Calculated properties

| formula | symmetry | method | Cv (r2SCAN, harmonic, T = 298 K) [J/(mol K)] |
|---|---|---|---|
| ScMoO₄ | C2/m, #12 | r²SCAN, harmonic, at constant volume | 111.6 |